First-principles data

tetragonal Ag₄LaZn₂ [I4/mmm, tetragonal]
functional: r²SCAN
Drude plasma frequency: 4.89 eV
root mean square (RMS) electron velocity on the Fermi surface: 6.02 ×10⁵ m/s
ρλ: 13.3 ×10⁻¹⁶ Ω m²
minimum plasma frequency: 4.74 eV
maximum plasma frequency: 5.19 eV
product of resistivity and electron mean free path along the most favourable axis: 11.2 ×10⁻¹⁶ Ω m²

rhombohedral Mo₂Nb₃W₂ [R-3m, rhombohedral]
functional: r²SCAN
Drude plasma frequency: 6.90 eV
root mean square (RMS) electron velocity on the Fermi surface: 7.92 ×10⁵ m/s
ρλ: 8.59 ×10⁻¹⁶ Ω m²
minimum plasma frequency: 6.58 eV
maximum plasma frequency: 7.05 eV
product of resistivity and electron mean free path along the most favourable axis: 8.43 ×10⁻¹⁶ Ω m²

tetragonal GaGeRu₂ [P4/mmm, tetragonal]
functional: r²SCAN
Drude plasma frequency: 6.65 eV
root mean square (RMS) electron velocity on the Fermi surface: 6.76 ×10⁵ m/s
ρλ: 9.27 ×10⁻¹⁶ Ω m²
minimum plasma frequency: 6.65 eV
maximum plasma frequency: 6.66 eV
product of resistivity and electron mean free path along the most favourable axis: 8.96 ×10⁻¹⁶ Ω m²

orthorhombic FeSn₂ [Fddd, orthorhombic]
functional: r²SCAN
Drude plasma frequency: 4.73 eV
root mean square (RMS) electron velocity on the Fermi surface: 6.41 ×10⁵ m/s
ρλ: 16.8 ×10⁻¹⁶ Ω m²
minimum plasma frequency: 4.41 eV
maximum plasma frequency: 4.93 eV
product of resistivity and electron mean free path along the most favourable axis: 15.1 ×10⁻¹⁶ Ω m²

tetragonal Ag₄In₈Sr [I4/mmm, tetragonal]
functional: r²SCAN
Drude plasma frequency: 5.21 eV
root mean square (RMS) electron velocity on the Fermi surface: 8.80 ×10⁵ m/s
ρλ: 17.1 ×10⁻¹⁶ Ω m²
minimum plasma frequency: 5.18 eV
maximum plasma frequency: 5.27 eV
product of resistivity and electron mean free path along the most favourable axis: 16.6 ×10⁻¹⁶ Ω m²

cubic Al₂RhRu [Fm-3m, cubic]
functional: r²SCAN
Drude plasma frequency: 6.54 eV
root mean square (RMS) electron velocity on the Fermi surface: 9.46 ×10⁵ m/s
ρλ: 10.9 ×10⁻¹⁶ Ω m²

hexagonal Ge₃Ti₅ [P6₃/mcm, hexagonal]
functional: r²SCAN
Drude plasma frequency: 2.41 eV
root mean square (RMS) electron velocity on the Fermi surface: 2.62 ×10⁵ m/s
ρλ: 23.3 ×10⁻¹⁶ Ω m²
minimum plasma frequency: 2.12 eV
maximum plasma frequency: 2.91 eV
product of resistivity and electron mean free path along the most favourable axis: 16.7 ×10⁻¹⁶ Ω m²

tetragonal Ga₃Pt₄SbSr₂ [P-4m2, tetragonal]
functional: r²SCAN
Drude plasma frequency: 4.22 eV
root mean square (RMS) electron velocity on the Fermi surface: 6.19 ×10⁵ m/s
ρλ: 18.2 ×10⁻¹⁶ Ω m²
minimum plasma frequency: 2.43 eV
maximum plasma frequency: 4.88 eV
product of resistivity and electron mean free path along the most favourable axis: 13.8 ×10⁻¹⁶ Ω m²

tetragonal NiPt₆W [I4/mmm, tetragonal]
functional: r²SCAN
Drude plasma frequency: 4.49 eV
root mean square (RMS) electron velocity on the Fermi surface: 4.23 ×10⁵ m/s
ρλ: 11.3 ×10⁻¹⁶ Ω m²
minimum plasma frequency: 4.06 eV
maximum plasma frequency: 4.69 eV
product of resistivity and electron mean free path along the most favourable axis: 11.0 ×10⁻¹⁶ Ω m²

monoclinic CSSc₄Se₂ [P2/m, monoclinic]
functional: r²SCAN
Drude plasma frequency: 3.03 eV
root mean square (RMS) electron velocity on the Fermi surface: 4.22 ×10⁵ m/s
ρλ: 24.1 ×10⁻¹⁶ Ω m²
minimum plasma frequency: 2.46 eV
maximum plasma frequency: 3.39 eV
product of resistivity and electron mean free path along the most favourable axis: 19.7 ×10⁻¹⁶ Ω m²

rhombohedral CaLa₂Ni₉ [R-3m, rhombohedral]
functional: r²SCAN
Drude plasma frequency: 2.46 eV
root mean square (RMS) electron velocity on the Fermi surface: 2.48 ×10⁵ m/s
ρλ: 21.9 ×10⁻¹⁶ Ω m²
minimum plasma frequency: 2.03 eV
maximum plasma frequency: 2.66 eV
product of resistivity and electron mean free path along the most favourable axis: 19.6 ×10⁻¹⁶ Ω m²

orthorhombic B₃CrNi [Cmcm, orthorhombic]
functional: r²SCAN
Drude plasma frequency: 2.67 eV
root mean square (RMS) electron velocity on the Fermi surface: 2.83 ×10⁵ m/s
ρλ: 21.5 ×10⁻¹⁶ Ω m²
minimum plasma frequency: 1.18 eV
maximum plasma frequency: 3.67 eV
product of resistivity and electron mean free path along the most favourable axis: 12.1 ×10⁻¹⁶ Ω m²

orthorhombic CeNb₂O₇Rb₂ [Cmcm, orthorhombic]
functional: r2SCAN+U
Drude plasma frequency: 2.22 eV
root mean square (RMS) electron velocity on the Fermi surface: 4.92 ×10⁵ m/s
ρλ: 49.2 ×10⁻¹⁶ Ω m²
minimum plasma frequency: 0.03 eV
maximum plasma frequency: 2.76 eV
product of resistivity and electron mean free path along the most favourable axis: 32.0 ×10⁻¹⁶ Ω m²

Ca3Fe4Si4 [I-43m]
functional: r²SCAN
Drude plasma frequency: 1.07 eV
root mean square (RMS) electron velocity on the Fermi surface: 1.06 ×10⁵ m/s
ρλ: 54.2 ×10⁻¹⁶ Ω m²

Ho2Fe2O7 [Fd-3m]
functional: r2SCAN+U
Drude plasma frequency: 2.24 eV
root mean square (RMS) electron velocity on the Fermi surface: 3.73 ×10⁵ m/s
ρλ: 38.5 ×10⁻¹⁶ Ω m²
spin polarisation of the current: 100 %

orthorhombic Al₂Ir [Pnma, orthorhombic]
functional: r²SCAN
Drude plasma frequency: 4.82 eV
root mean square (RMS) electron velocity on the Fermi surface: 7.74 ×10⁵ m/s
ρλ: 16.8 ×10⁻¹⁶ Ω m²
minimum plasma frequency: 3.36 eV
maximum plasma frequency: 6.76 eV
product of resistivity and electron mean free path along the most favourable axis: 9.10 ×10⁻¹⁶ Ω m²

BaSn6Te8 [P-3]
functional: r2SCAN+rVV10
Drude plasma frequency: 1.73 eV
root mean square (RMS) electron velocity on the Fermi surface: 2.91 ×10⁵ m/s
ρλ: 52.1 ×10⁻¹⁶ Ω m²
minimum plasma frequency: 1.32 eV
maximum plasma frequency: 2.34 eV
product of resistivity and electron mean free path along the most favourable axis: 31.8 ×10⁻¹⁶ Ω m²

GaSnO2 [R-3m]
functional: r²SCAN
Drude plasma frequency: 6.62 eV
root mean square (RMS) electron velocity on the Fermi surface: 14.7 ×10⁵ m/s
ρλ: 16.9 ×10⁻¹⁶ Ω m²
minimum plasma frequency: 1.69 eV
maximum plasma frequency: 8.01 eV
product of resistivity and electron mean free path along the most favourable axis: 11.6 ×10⁻¹⁶ Ω m²

tetragonal HfNiPtZn [I-4m2, tetragonal]
functional: r²SCAN
Drude plasma frequency: 2.39 eV
root mean square (RMS) electron velocity on the Fermi surface: 3.35 ×10⁵ m/s
ρλ: 33.7 ×10⁻¹⁶ Ω m²
minimum plasma frequency: 1.67 eV
maximum plasma frequency: 2.68 eV
product of resistivity and electron mean free path along the most favourable axis: 28.5 ×10⁻¹⁶ Ω m²

Sc6Cu5Si [Cmmm]
functional: r²SCAN
Drude plasma frequency: 3.51 eV
root mean square (RMS) electron velocity on the Fermi surface: 3.77 ×10⁵ m/s
ρλ: 15.8 ×10⁻¹⁶ Ω m²
minimum plasma frequency: 3.06 eV
maximum plasma frequency: 3.93 eV
product of resistivity and electron mean free path along the most favourable axis: 12.7 ×10⁻¹⁶ Ω m²

Ba2Ag2Sn [C2/c]
functional: r²SCAN
Drude plasma frequency: 0.90 eV
root mean square (RMS) electron velocity on the Fermi surface: 3.21 ×10⁵ m/s
ρλ: 219 ×10⁻¹⁶ Ω m²
minimum plasma frequency: 0.68 eV
maximum plasma frequency: 1.17 eV
product of resistivity and electron mean free path along the most favourable axis: 144 ×10⁻¹⁶ Ω m²

La2Au3GaAl4 [P-4m2]
functional: r²SCAN
Drude plasma frequency: 4.74 eV
root mean square (RMS) electron velocity on the Fermi surface: 6.91 ×10⁵ m/s
ρλ: 15.7 ×10⁻¹⁶ Ω m²
minimum plasma frequency: 3.30 eV
maximum plasma frequency: 5.31 eV
product of resistivity and electron mean free path along the most favourable axis: 12.5 ×10⁻¹⁶ Ω m²

BaTaS3 [Pm-3m]
functional: r²SCAN
Drude plasma frequency: 4.28 eV
root mean square (RMS) electron velocity on the Fermi surface: 8.01 ×10⁵ m/s
ρλ: 21.5 ×10⁻¹⁶ Ω m²

monoclinic Al₈Ca₃Cu₃ [C2/m, monoclinic]
functional: r²SCAN
Drude plasma frequency: 4.11 eV
root mean square (RMS) electron velocity on the Fermi surface: 6.05 ×10⁵ m/s
ρλ: 18.6 ×10⁻¹⁶ Ω m²
minimum plasma frequency: 3.46 eV
maximum plasma frequency: 4.96 eV
product of resistivity and electron mean free path along the most favourable axis: 13.0 ×10⁻¹⁶ Ω m²